FeCoP4 in P2/m / r2SCAN meta-GGA / elastic shear modulus 146 GPa / E-modulus 342 GPa / transverse contraction ratio 0.17 / calculated density 5.15 g/cm^3 / bulk modulus of elasticity 166 GPa / A^U 0.79
Ge (001) contacted by Ca / r2SCAN with HSE06 band edges / n-type SBH 0.23 eV / p-type SBH 0.43 eV
TeZn, nitrogen substitutional on tellurium adjacent to a zinc vacancy defect (N_Te–Vac_Zn) / r2SCAN meta-GGA (remark: N_Te–v_Zn can rearrange into a lower defect) / binding energy Eb (positive if bound) for (N_Te-Vac_Zn)′ formed from N_Te′ + Vac_Zn× -0.13 eV / binding energy Eb (positive if bound) for (N_Te-Vac_Zn)′′ formed from N_Te′ + Vac_Zn′ -0.28 eV / binding energy Eb (positive if bound) for (N_Te-Vac_Zn)′′′ formed from N_Te′ + Vac_Zn′′ -1.13 eV
hexagonal InPdSr in P-6m2 / SevenNet-l3i5 (machine-learned potential) (remark: doubtful: it relaxed to a cell whose proportions differ from the given one's by over 8%) / lowest zone-centre optic mode frequency (negative when imaginary) 71.50 cm⁻¹
monoclinic O11Se2V2 in C2/c, vanadium self-interstitial / r2SCAN with HSE06 band edges / unpaired-electron count n_unp at a net charge of +3 0.00 / unpaired-electron count n_unp at a net charge of +1 0.00 / unpaired-electron count n_unp at a net charge of 0 1 / unpaired-electron count n_unp at a net charge of -1 2
rhombohedral FeO6ScSr3 in R-3c / r2SCAN+U and HSE06 / maximum polar LO phonon wavenumber 611 cm⁻¹
trigonal Cd2MgO3 in P-3m1 / r2SCAN+SOC (remark: The undoped crystal's own electrons and holes change the coefficient by 10 μV/K or more up to 10¹⁸ per cm³ at 900 K, and the second set's often at heavier doping and lower temperature too. Those values hang on the gap, and on giving electrons and holes the same relaxation time. r2SCAN usually makes a gap too narrow. HSE06 gives these bands a gap of 2.08 eV) / undoped electrical conductivity over relaxation time along the a axis at 900 K 0.0096 ×10¹⁸ per Ω m s / intrinsic c-axis conductivity per unit relaxation time (σc/τ) at T = 900 K 0.011 ×10¹⁸ per Ω m s
rhombohedral Ce3InNa3S8 in R-3m / r2SCAN+rVV10 / DOS(EF) 0.99 per eV per atom
monoclinic H2Pd4Sn in C2 / r2SCAN+DMFT at 600 K with a fixed double counting / proportion of states on the magnetic ions at the poorer edge of the DMFT band gap, defined as 0 if the gap is absent or set by a broad band 0.00 %
(001) orthorhombic Cu2In2O5 surface in Pna2_1, outermost layer O, subsurface In, from the bulk band edges / HSE06 hybrid DFT / surface electron affinity 4.14 eV
amorphous Zr45Ti27Ta21Lu7 oxide / r2SCAN+rVV10 (remark: a learned potential made the glass) / mass density (ρ) 6.05 g/cm^3
orthorhombic Al5N3O3 in Pmm2 / r2SCAN meta-GGA / high-frequency dielectric constant 3.36 / phonon contribution to the static permittivity 3.34 / refractive index n 1.83 / birefringence δ 0.058 / reflectivity below the band gap 0.086 / electronic contribution to the polarizability 13.0 Å³ per formula unit